When La3NiGeS7 (space group P1) is calculated with r²SCAN, the C24 is -0.5 GPa, the C25 is 6.0 GPa, the C26 is -0.1 GPa, the C34 is 0.5 GPa, the C35 is -6.1 GPa and the C36 is 0.1 GPa.

When CsCrV2O7 (space group P2/c) is calculated with r2SCAN+U, the C46 is -16.1 GPa.

When Mn5Cr(PO4)6 (space group P1) is calculated with r2SCAN+U, the C45 is 1.4 GPa, the C46 is 15.0 GPa and the C56 is -10.0 GPa.

We ran r²SCAN on AgAu5 (space group P-62m) and found that its C11 is 187 GPa, its C12 is 137 GPa, its C13 is 112 GPa, its C33 is 192 GPa and its C44 is 20.9 GPa.

We ran r²SCAN on V2FeRh (space group P4/mmm) and found that its C11 is 251 GPa, its C12 is 90.2 GPa, its C13 is 141 GPa, its C33 is 249 GPa, its C44 is 105 GPa and its C66 is 88.5 GPa.

When Er6IrI10 (space group P-1) is calculated with r2SCAN+rVV10, the C45 is 1.0 GPa, the C46 is -1.2 GPa and the C56 is -0.4 GPa.

We ran r2SCAN+U on Ba2Fe3HP6O22 (space group P-1) and found that its C44 is 48.0 GPa, its C55 is 35.0 GPa, its C66 is 45.4 GPa, its C14 is 1.7 GPa, its C15 is -18.9 GPa and its C16 is -3.9 GPa.

When L10 MnIr is calculated with r²SCAN, the C11 is 447 GPa, the C12 is 63.5 GPa, the C13 is 169 GPa, the C33 is 333 GPa, the C44 is 197 GPa and the C66 is 127 GPa.

When C19H12CoN4O4 (space group Cc) is calculated with r2SCAN+rVV10, the C46 is 1.2 GPa.

We ran r²SCAN on Mg4Sb2O9 (space group P-3c1) and found that its C11 is 290 GPa, its C12 is 109 GPa, its C13 is 80.8 GPa, its C33 is 284 GPa, its C44 is 86.5 GPa and its C14 is 10.4 GPa.

We ran r2SCAN+rVV10 on C16H12NiO12 (space group P-1) and found that its C11 is 54.6 GPa, its C12 is 21.4 GPa, its C13 is 47.4 GPa, its C22 is 32.7 GPa, its C23 is 25.4 GPa and its C33 is 94.8 GPa.

When Y3Ru2 (space group I4/mmm) is calculated with r2SCAN+rVV10, the C11 is 185 GPa, the C12 is 35.5 GPa, the C13 is 47.1 GPa, the C33 is 98.1 GPa, the C44 is 29.1 GPa and the C66 is 27.0 GPa.

When C10H24CdCl2N4S2 (space group P-1) is calculated with r2SCAN+rVV10, the C45 is -0.1 GPa, the C46 is 1.2 GPa and the C56 is 0.1 GPa.

When zinc aluminum telluride (ZnAl2Te4) (space group P-42m) is calculated with r2SCAN+rVV10, the C11 is 60.9 GPa, the C12 is 35.6 GPa, the C13 is 28.9 GPa, the C33 is 60.7 GPa, the C44 is 30.8 GPa and the C66 is 36.7 GPa.

We ran r²SCAN on Ba2RuPdGa6 (space group R-3m) and found that its C11 is 124 GPa, its C12 is 52.0 GPa, its C13 is 51.5 GPa, its C33 is 115 GPa, its C44 is 48.3 GPa and its C14 is -18.3 GPa.

We ran r²SCAN on BiAlV2O8 (space group P-3m1) and found that its C11 is 184 GPa, its C12 is 98.8 GPa, its C13 is 76.2 GPa, its C33 is 192 GPa, its C44 is 31.3 GPa and its C14 is 7.9 GPa.